Task: estimate the r2SCAN result for MgLaNO [Pmc21].
Answer: volume of the conventional unit cell (Z = 2) 130.6 Å³ and volume per atom 16.32 Å³

Task: estimate the HSE06+D3 result for GeSe2 (germanium diselenide) [I41/a].
Answer: volume of the conventional unit cell (Z = 8) 652.6 Å³ and volume per atom 27.19 Å³

Q: What does MACE-MPA-0+D3(BJ) (machine-learned potential) give for WMo3S7Te [P3m1]?
A: The volume of the conventional unit cell (12 atoms) is 221.3 Å³ and the volume per atom is 18.44 Å³.

Task: estimate the r2SCAN result for fcc Ir [Fm-3m].
Answer: volume of the conventional unit cell (4 atoms) 57.17 Å³ and volume per atom 14.29 Å³

Task: estimate the MACE-MPA-0 (machine-learned potential) result for SmAgPb [Cmc21].
Answer: volume of the conventional unit cell 311.1 Å³, number of formula units Z 4 and volume per atom 25.93 Å³

Task: estimate the PBE+D3(BJ) result for Be3CdO4 [I-42m].
Answer: volume of the conventional unit cell (Z = 2) 140.6 Å³

Q: What does HSE06 give for Rb3LuCl6 [R-3]?
A: The volume of the conventional unit cell (hexagonal axes, Z = 3) is 1068 Å³.

Q: What does PBE give for TiVNi2Ga2 [P63/mmc]?
A: The volume of the conventional unit cell is 162.5 Å³, the number of formula units Z is 2 and the volume per atom is 13.54 Å³.

Task: estimate the PBEsol result for BaZn3O4 [Cmmm].
Answer: volume of the conventional unit cell 245.0 Å³ and number of atoms in the cell 16

Task: estimate the r2SCAN+rVV10 result for ICl (iodine chloride) [P21/c].
Answer: volume of the conventional unit cell (Z = 8) 532.0 Å³

Q: What does r2SCAN give for Sn2GeSi [P-4m2]?
A: The volume of the conventional unit cell is 111.7 Å³ and the number of formula units Z is 1.

Q: What does PBEsol give for ZrTiSi2 [Pmc21]?
A: The volume of the conventional unit cell is 128.0 Å³, the number of formula units Z is 2 and the volume per atom is 16.00 Å³.

Task: estimate the r2SCAN result for Mg2ScAg [I4/mmm].
Answer: volume of the conventional unit cell 330.0 Å³ and number of formula units Z 4

Task: estimate the PBEsol result for HfZr7C4O [R3m].
Answer: volume of the conventional unit cell (hexagonal axes, 39 atoms) 593.8 Å³

Task: estimate the LDA result for LaIr2Sn2 [I4/mmm].
Answer: volume of the conventional unit cell (10 atoms) 210.9 Å³ and volume per atom 21.09 Å³

Task: estimate the LDA result for SrCaS2 [R-3m].
Answer: volume of the conventional unit cell (hexagonal axes) 284.5 Å³ and number of formula units Z 3